First-principles data

1. monoclinic AmNa₅O₆ [#12], 300 K: r²SCAN lattice thermal conductivity (k_L) 2.6 W m-1 K-1, lattice thermal conductivity κ_l in the absence of isotopic disorder 2.6 W m-1 K-1, lattice thermal conductivity of a polycrystal with 100 nm grains 2.1 W m-1 K-1, phonon thermal diffusivity 0.97 mm²/s, isochoric volumetric heat capacity 2.72 MJ/(m³ K), heat-capacity-weighted anharmonic linewidth-to-frequency ratio in percent 5.0
2. tetragonal TiPbO₃ [#99], 600 K: r²SCAN phonon thermal conductivity along the a axis 3.4 W m-1 K-1, b-direction phonon thermal conductivity k_ph 3.4 W m-1 K-1, κ_L along c 2.0 W m-1 K-1
3. orthorhombic Cu₂Y₂O₅ [#62], 600 K: r²SCAN lattice thermal conductivity (k_L) 3.4 W m-1 K-1, lattice thermal conductivity κ_l in the absence of isotopic disorder 3.4 W m-1 K-1, lattice thermal conductivity of a polycrystal with 100 nm grains 2.4 W m-1 K-1, phonon thermal diffusivity 1.2 mm²/s, isochoric volumetric heat capacity 2.84 MJ/(m³ K), heat-capacity-weighted anharmonic linewidth-to-frequency ratio in percent 5.7
4. monoclinic ordered ZnGeAs₁.₅P₀.₅ [#5], 300 K: r²SCAN phonon thermal conductivity along the a axis 19 W m-1 K-1, b-direction phonon thermal conductivity k_ph 20 W m-1 K-1, κ_L along c 19 W m-1 K-1
5. monoclinic PSe [#14], 300 K: r2SCAN+rVV10 phonon thermal conductivity along the a axis 0.34 W m-1 K-1, b-direction phonon thermal conductivity k_ph 1.6 W m-1 K-1, κ_L along c 0.30 W m-1 K-1
6. orthorhombic MgBaS₂ [#59], 600 K: r2SCAN+rVV10 lattice thermal conductivity (k_L) 1.9 W m-1 K-1, lattice thermal conductivity κ_l in the absence of isotopic disorder 1.9 W m-1 K-1, lattice thermal conductivity of a polycrystal with 100 nm grains 1.4 W m-1 K-1, phonon thermal diffusivity 1.2 mm²/s, isochoric volumetric heat capacity 1.61 MJ/(m³ K), heat-capacity-weighted anharmonic linewidth-to-frequency ratio in percent 5.5
7. cubic Cr₄MnMgSe₈ [#216], 300 K: r²SCAN lattice thermal conductivity (k_L) 11 W m-1 K-1, lattice thermal conductivity κ_l in the absence of isotopic disorder 11 W m-1 K-1, lattice thermal conductivity of a polycrystal with 100 nm grains 5.0 W m-1 K-1, phonon thermal diffusivity 6.3 mm²/s, isochoric volumetric heat capacity 1.77 MJ/(m³ K), heat-capacity-weighted anharmonic linewidth-to-frequency ratio in percent 0.64
8. tetragonal BiSr₄NTe [#107], 300 K: r2SCAN+rVV10 lattice thermal conductivity (k_L) 2.0 W m-1 K-1, lattice thermal conductivity κ_l in the absence of isotopic disorder 2.0 W m-1 K-1, lattice thermal conductivity of a polycrystal with 100 nm grains 1.4 W m-1 K-1, phonon thermal diffusivity 1.5 mm²/s, isochoric volumetric heat capacity 1.26 MJ/(m³ K), heat-capacity-weighted anharmonic linewidth-to-frequency ratio in percent 2.1
9. orthorhombic CuLuO₃ [#62], 300 K: r²SCAN lattice thermal conductivity (k_L) 7.4 W m-1 K-1, lattice thermal conductivity κ_l in the absence of isotopic disorder 7.5 W m-1 K-1, lattice thermal conductivity of a polycrystal with 100 nm grains 5.0 W m-1 K-1, phonon thermal diffusivity 2.5 mm²/s, isochoric volumetric heat capacity 2.99 MJ/(m³ K), heat-capacity-weighted anharmonic linewidth-to-frequency ratio in percent 1.5
10. La2CuAlS5 [Cmc21], at 300 K: r²SCAN phonon thermal conductivity along the a axis 2.8 W m-1 K-1, b-direction phonon thermal conductivity k_ph 1.1 W m-1 K-1, κ_L along c 1.4 W m-1 K-1
11. orthorhombic MoBa₂O₅ [#33], 300 K: r²SCAN lattice thermal conductivity (k_L) 1.4 W m-1 K-1, lattice thermal conductivity κ_l in the absence of isotopic disorder 1.4 W m-1 K-1, lattice thermal conductivity of a polycrystal with 100 nm grains 1.2 W m-1 K-1, phonon thermal diffusivity 0.63 mm²/s, isochoric volumetric heat capacity 2.16 MJ/(m³ K), heat-capacity-weighted anharmonic linewidth-to-frequency ratio in percent 3.6
12. BaBiO2I [Cmcm], at 600 K: r²SCAN phonon thermal conductivity along the a axis 1.4 W m-1 K-1, b-direction phonon thermal conductivity k_ph 0.48 W m-1 K-1, κ_L along c 2.3 W m-1 K-1
13. monoclinic libethenite (Cu₂PO₅H), 300 K: r²SCAN b-direction phonon thermal conductivity k_ph 0.91 W m-1 K-1
14. rhombohedral BaCo₂P₂O₈ [#148], 600 K: r2SCAN+U phonon thermal conductivity along the a axis 2.5 W m-1 K-1, b-direction phonon thermal conductivity k_ph 2.5 W m-1 K-1, κ_L along c 1.2 W m-1 K-1
15. PdSeO4 [C2/c], at 600 K: r²SCAN lattice thermal conductivity (k_L) 2.2 W m-1 K-1, lattice thermal conductivity κ_l in the absence of isotopic disorder 2.2 W m-1 K-1, lattice thermal conductivity of a polycrystal with 100 nm grains 1.9 W m-1 K-1, phonon thermal diffusivity 0.90 mm²/s, isochoric volumetric heat capacity 2.45 MJ/(m³ K), heat-capacity-weighted anharmonic linewidth-to-frequency ratio in percent 7.5
16. full-Heusler AlVFe₂, 600 K: r²SCAN lattice thermal conductivity (k_L) 42 W m-1 K-1, lattice thermal conductivity κ_l in the absence of isotopic disorder 44 W m-1 K-1, lattice thermal conductivity of a polycrystal with 100 nm grains 29 W m-1 K-1, phonon thermal diffusivity 12 mm²/s, isochoric volumetric heat capacity 3.51 MJ/(m³ K), heat-capacity-weighted anharmonic linewidth-to-frequency ratio in percent 0.38
17. rhombohedral WS₂, 600 K: r2SCAN+rVV10 phonon thermal conductivity along the a axis 91 W m-1 K-1, b-direction phonon thermal conductivity k_ph 91 W m-1 K-1, κ_L along c 1.5 W m-1 K-1
18. monoclinic MnZnP₂O₇ [#14], 600 K: r2SCAN+U lattice thermal conductivity (k_L) 1.9 W m-1 K-1, lattice thermal conductivity κ_l in the absence of isotopic disorder 1.9 W m-1 K-1, lattice thermal conductivity of a polycrystal with 100 nm grains 1.7 W m-1 K-1, phonon thermal diffusivity 0.59 mm²/s, isochoric volumetric heat capacity 3.15 MJ/(m³ K), heat-capacity-weighted anharmonic linewidth-to-frequency ratio in percent 5.8
19. Ge2S3 [Pnma], at 600 K: r2SCAN+rVV10 lattice thermal conductivity (k_L) 1.6 W m-1 K-1, lattice thermal conductivity κ_l in the absence of isotopic disorder 1.7 W m-1 K-1, lattice thermal conductivity of a polycrystal with 100 nm grains 1.5 W m-1 K-1, phonon thermal diffusivity 0.84 mm²/s, isochoric volumetric heat capacity 1.95 MJ/(m³ K), heat-capacity-weighted anharmonic linewidth-to-frequency ratio in percent 5.8
20. rhombohedral CsBe₂BO₃F₂ [#155], 300 K: r²SCAN phonon thermal conductivity along the a axis 4.3 W m-1 K-1, b-direction phonon thermal conductivity k_ph 4.3 W m-1 K-1, κ_L along c 1.4 W m-1 K-1
21. orthorhombic GdCsSiS₄ [#19], 300 K: r2SCAN+rVV10 lattice thermal conductivity (k_L) 1.0 W m-1 K-1, lattice thermal conductivity κ_l in the absence of isotopic disorder 1.0 W m-1 K-1, lattice thermal conductivity of a polycrystal with 100 nm grains 0.83 W m-1 K-1, phonon thermal diffusivity 0.74 mm²/s, isochoric volumetric heat capacity 1.38 MJ/(m³ K), heat-capacity-weighted anharmonic linewidth-to-frequency ratio in percent 2.0
22. orthorhombic AgLaBaS₃ [#62], 600 K: r2SCAN+rVV10 lattice thermal conductivity (k_L) 0.86 W m-1 K-1, lattice thermal conductivity κ_l in the absence of isotopic disorder 0.86 W m-1 K-1, lattice thermal conductivity of a polycrystal with 100 nm grains 0.76 W m-1 K-1, phonon thermal diffusivity 0.55 mm²/s, isochoric volumetric heat capacity 1.57 MJ/(m³ K), heat-capacity-weighted anharmonic linewidth-to-frequency ratio in percent 5.1
23. orthorhombic MgTeO₄ [#65], 600 K: r²SCAN lattice thermal conductivity (k_L) 13 W m-1 K-1, lattice thermal conductivity κ_l in the absence of isotopic disorder 14 W m-1 K-1, lattice thermal conductivity of a polycrystal with 100 nm grains 9.2 W m-1 K-1, phonon thermal diffusivity 3.9 mm²/s, isochoric volumetric heat capacity 3.38 MJ/(m³ K), heat-capacity-weighted anharmonic linewidth-to-frequency ratio in percent 2.4
24. monoclinic WLu₂O₆ [#13], 300 K: r²SCAN phonon thermal conductivity along the a axis 4.9 W m-1 K-1, b-direction phonon thermal conductivity k_ph 5.7 W m-1 K-1, κ_L along c 4.9 W m-1 K-1
25. tetragonal LuOI [#129], 300 K: r2SCAN+rVV10 lattice thermal conductivity (k_L) 4.8 W m-1 K-1, lattice thermal conductivity κ_l in the absence of isotopic disorder 4.8 W m-1 K-1, lattice thermal conductivity of a polycrystal with 100 nm grains 3.7 W m-1 K-1, phonon thermal diffusivity 3.0 mm²/s, isochoric volumetric heat capacity 1.61 MJ/(m³ K), heat-capacity-weighted anharmonic linewidth-to-frequency ratio in percent 2.2
26. tetragonal SnNi₂Ti₂Sb [#122], 600 K: r²SCAN (remark: metallic, and in good metals electrons carry most of the heat; the lattice part leaves out scattering by electrons, so may be too high) phonon thermal conductivity along the a axis 6.0 W m-1 K-1, b-direction phonon thermal conductivity k_ph 6.0 W m-1 K-1, κ_L along c 5.9 W m-1 K-1
27. W2Se3S [P-6m2], at 300 K: r2SCAN+rVV10 lattice thermal conductivity (k_L) 52 W m-1 K-1, lattice thermal conductivity κ_l in the absence of isotopic disorder 61 W m-1 K-1, lattice thermal conductivity of a polycrystal with 100 nm grains 18 W m-1 K-1, phonon thermal diffusivity 28 mm²/s, isochoric volumetric heat capacity 1.88 MJ/(m³ K), heat-capacity-weighted anharmonic linewidth-to-frequency ratio in percent 0.19
28. VSe4 [C2/c], at 300 K: r2SCAN+rVV10 phonon thermal conductivity along the a axis 6.0 W m-1 K-1, b-direction phonon thermal conductivity k_ph 0.74 W m-1 K-1, κ_L along c 1.1 W m-1 K-1
29. palmierite-type Ba₃P₂O₈, 600 K: r²SCAN phonon thermal conductivity along the a axis 0.99 W m-1 K-1, b-direction phonon thermal conductivity k_ph 0.99 W m-1 K-1, κ_L along c 1.1 W m-1 K-1
30. MoO3 [Pna21], at 600 K: r²SCAN lattice thermal conductivity (k_L) 3.0 W m-1 K-1, lattice thermal conductivity κ_l in the absence of isotopic disorder 3.0 W m-1 K-1, lattice thermal conductivity of a polycrystal with 100 nm grains 2.8 W m-1 K-1, phonon thermal diffusivity 1.1 mm²/s, isochoric volumetric heat capacity 2.75 MJ/(m³ K), heat-capacity-weighted anharmonic linewidth-to-frequency ratio in percent 4.9
31. hexagonal SnCuTb₃S₇ [#173], 300 K: r²SCAN lattice thermal conductivity (k_L) 1.1 W m-1 K-1, lattice thermal conductivity κ_l in the absence of isotopic disorder 1.1 W m-1 K-1, lattice thermal conductivity of a polycrystal with 100 nm grains 0.86 W m-1 K-1, phonon thermal diffusivity 0.62 mm²/s, isochoric volumetric heat capacity 1.77 MJ/(m³ K), heat-capacity-weighted anharmonic linewidth-to-frequency ratio in percent 2.2
32. Ba3P6O6N8 [P-3], at 600 K: r²SCAN lattice thermal conductivity (k_L) 2.5 W m-1 K-1, lattice thermal conductivity κ_l in the absence of isotopic disorder 2.5 W m-1 K-1, lattice thermal conductivity of a polycrystal with 100 nm grains 2.1 W m-1 K-1, phonon thermal diffusivity 0.92 mm²/s, isochoric volumetric heat capacity 2.67 MJ/(m³ K), heat-capacity-weighted anharmonic linewidth-to-frequency ratio in percent 2.3